Computed values

PBEsol gives TiZr3O8 (Pmmm) a volume of the unit cell of 124.9 Å³, a number of atoms in the cell of 12 and a volume per atom of 10.40 Å³. r2SCAN predicts that Ti2AuC (R-3m) has a unit cell volume (hexagonal axes, Z = 3) of 166.6 Å³ and a volume per atom of 13.88 Å³. HSEsol gives Sr4SbAs (Cmcm) a cell volume V of 821.1 Å³ and a number of formula units Z of 4. PBE gives Rb2TiBr6 (Fm-3m) a unit cell volume of 1259 Å³ and a number of formula units Z of 4.